DFT results

r2SCAN+U predicts that Ba2F6OV in #9 has a volume magnetization μ0M of 0.076 T.
hybrid DFT (HSE06) gives BaO8V3 in #2 a magnitude of the largest V magnetic moment within atomic spheres of 0.78 μ_B.
DFT (r2SCAN) gives the (01-12) face of Chevrel-type CdMo6S8 (outermost layer S, subsurface S and Mo) a surface formation energy of 0.65 J/m^2.
DFT (r2SCAN) predicts that In5Ga2 in P-1 has a compression modulus of 40 GPa.
r2SCAN+rVV10 predicts that the silica(001) [I-42d]/germanium(111) [Fd-3m] interface has a shortest nearest-neighbor distance across the interface of 1.80 Å.
DFT (r2SCAN) gives Ge2La3Zn in #62 a DOS(EF) of 0.48 per eV per atom.
SevenNet-0 (machine-learned potential) predicts that Cu2S3Si in #36 has a formation energy per atom of -0.44 eV/atom.
r2SCAN+U predicts that AlCrV2O6 in R3 has a 1D u_rms(Al) at 298 K of 0.060 Å, a 1D u_rms(Cr) at 298 K of 0.055 Å, a 1D u_rms(V) at 298 K of 0.057 Å and a 1D u_rms(O) at 298 K of 0.066 Å.
DFT (r2SCAN) gives Ti6GaN in R-3 a Vzz(Ti) of -3.86 ×10²¹ V/m², a Ti-site field-gradient asymmetry parameter of 0.55, a magnitude of e²qQ/h at the Ti site of 23.1 MHz, a highest ν_NQR(Ti) of 4.79 MHz, a Vzz(Ga) of 3.14 ×10²¹ V/m² and a Ga-site field-gradient asymmetry parameter of 0.00.
OFR2 predicts that a neutral aluminum-on-scandium antisite in Ag3Al2Sc in #194 (36-atom simulation cell) has a density of electronic states g(E) within roughly 0.4 eV on either side of the Fermi level of 0.425 states/eV per atom.
r2SCAN+SOC predicts that electrons in ZnSe in R3m has a thermoelectric power (TEP) at 300 K with doping of 1e+18 per cubic centimetre of -235 uV/K, a thermoelectric power (TEP) at 300 K with doping of 1e+19 per cubic centimetre of -82 uV/K and a thermoelectric power (TEP) at 300 K with doping of 1e+20 per cubic centimetre of -22 uV/K.
PBEsol+DMFT gives HfSe2Te2V in #156 (at 1.5 GPa) a largest paramagnetic-state d-shell local moment at long times of 1.383 μ_B, a highest instantaneous on-site magnetic moment of the d electrons of 2.214 μ_B and a mass enhancement m*/m of 2.396.
DFT (r2SCAN) gives Au17Ca2 in #166 a CIE 1976 lightness of 81, a CIELAB a* (+ red, − green) of 9, a CIE 1976 b* coordinate of 14 and a C* of 16.
r2SCAN+U gives RbCoSbF6 in P3 an energy separation between the spin-up and spin-down valence band maxima of 0.39 eV and an energy of the other spin channel's band edge above the conduction band minimum of 0.87 eV.
MACE-MPA-0 (machine-learned potential) gives FeGaMn2 in #123 a formation energy per atom of -0.08 eV/atom.
r2SCAN+SOC predicts that electrons in CuBe2GaS4 in I-42m has a thermoelectric power (TEP) at 300 K with doping of 1e+18 per cubic centimetre of -429 uV/K, a thermoelectric power (TEP) at 300 K with doping of 1e+19 per cubic centimetre of -241 uV/K, a thermoelectric power (TEP) at 300 K with doping of 1e+20 per cubic centimetre of -111 uV/K and a thermoelectric power (TEP) at 300 K with doping of 1e+21 per cubic centimetre of -50 uV/K.
DFT (r2SCAN) gives Ge2MnY2 in #12 an elastic stiffness C11 of 137 GPa, an elastic stiffness C12 of 54.1 GPa, an elastic stiffness C13 of 37.2 GPa, an elastic stiffness C22 of 172 GPa, an elastic stiffness C23 of 42.8 GPa and an elastic stiffness C33 of 177 GPa.
DFT (r2SCAN) predicts that TaCo4Ga3 in I4/mmm has a strain ε of the best symmetry-retaining coincidence lattice with MgO(001) of 2.2 %, a minimum coincidence cell area A_min on MgO(001) for misfit up to 2% of 150 Å², a misfit strain for the best simple symmetry-preserving match to MgO(001) of 2.2 % and a lattice mismatch strain with the MgO(001) substrate at the best simple match of 2.2 %.
hybrid DFT (HSE06) predicts that Au2BiSb in #59 has a theoretical band gap Eg of 0.00 eV.
r2SCAN+U gives Ag2Cr2O6Pd in #12 an electron occupation of the 4d subshell per silver atom of 9.7, a mean energy of the filled silver 4d states measured from the valence band edge of -2.97 eV, an electron occupation of the 4d subshell per palladium atom of 7.9, a mean energy of the filled palladium 4d states measured from the valence band edge of -4.16 eV, an electron occupation of the 3d subshell per chromium atom of 4.1 and a mean energy of the filled chromium 3d states measured from the valence band edge of -2.24 eV.
LDA+SOC predicts that CuMgY2 in #99 (same cell size and shape as MgY2Ag) has a density of electronic states g(E) within roughly 0.2 eV on either side of the Fermi level of 1.285 states/eV per atom and a largest atomic spin magnetic moment of 0.003 μ_B.
hybrid DFT (HSE06) gives a defect pair of the copper interstitial and a substitutional carbon impurity at the oxygen site in corundum (Al2O3) (remark: C_O–Cu_i(+4) may not be converged; the host may rearrange around C_O–Cu_i(+3); a level of C_O–Cu_i may be missing) a (+4/+3) transition level above the valence band of 2.15 eV and a (+4/+3) transition level below the conduction band of 5.96 eV.
r2SCAN+rVV10 with HSE06 band edges gives magnesium germanium nitride (100) [Pna21]/AlInN2(010) [Pmc21] [wurtzite (10-10)] a barrier height for holes going from MgGeN2 to AlInN2 of -0.482 eV and a barrier height for electrons going from AlInN2 to MgGeN2 of 1.17 eV.
r2SCAN+rVV10 gives the potassium magnesium fluoride (100) [Pm-3m]/beryllium oxide (10-10) [P63mc] interface a work of separation of 1.01 J/m^2, a shortest nearest-neighbor distance across the interface of 1.60 Å and a dipole potential step across the interface of -1.68 eV.
DFT (r2SCAN) predicts that Mo5Sc in #12 has an unscreened Drude plasma energy of 5.67 eV, a minimum unscreened plasma energy over polarizations of 4.56 eV, a lowest plasmon energy of 11.01 eV, a Q_LSP (−ε′/ε″) at 633 nm of 0.06, a solar absorptivity of the opaque material of 35 % and a luminous transmittance of a 10 nm thick film of 14 %.
DFT (r2SCAN) gives Ag3CuSr4 in #25 an elastic stiffness C11 of 44.3 GPa, an elastic stiffness C12 of 24.7 GPa, an elastic stiffness C13 of 20.4 GPa, an elastic stiffness C22 of 51.5 GPa, an elastic stiffness C23 of 22.9 GPa and an elastic stiffness C33 of 40.9 GPa.
r2SCAN+rVV10 predicts that Br5CuTl in #15 has an effective mass of electrons along the crystallographic c axis of 0.19 m_0, a me* along b of 1.2 m_0 and an effective mass of electrons normal to the (100) plane of 5.1 m_0.
r2SCAN+rVV10 predicts that the gold(110) [Fm-3m]/platinum disulfide (0001) [P-3m1] interface, fit 2 has a shortest nearest-neighbor distance across the interface of 2.38 Å and a dipole potential step across the interface of -0.100 eV.
DFT (r2SCAN) gives AgAu5Al2 in Immm a Vzz(Ag) of 3.10 ×10²¹ V/m², a Vzz(Al) of 2.81 ×10²¹ V/m², an Al-site field-gradient asymmetry parameter of 0.34, a magnitude of e²qQ/h at the Al site of 9.95 MHz and a highest ν_NQR(Al) of 2.92 MHz.
DFT (r2SCAN) gives Cu2O8Pt3 in #2 a minimum Cu–O interatomic distance of 1.87 Å and a minimum Pt–O interatomic distance of 1.99 Å.
DFT (r2SCAN) gives BiHf2InPd2 in #122 an average Bader volume per Hf atom of 16.1 Å^3, an average Bader volume per Pd atom of 23.5 Å^3, an average Bader volume per In atom of 23.0 Å^3 and an average Bader volume per Bi atom of 28.2 Å^3.
DFT (r2SCAN) gives B2NRh2Sr in #139 an elastic shear modulus of 73.9 GPa, a Young's modulus of 196 GPa, a Poisson ratio of 0.32, a D_calc of 7.26 g cm⁻³, a K of 186 GPa and a universal anisotropy of 1.7.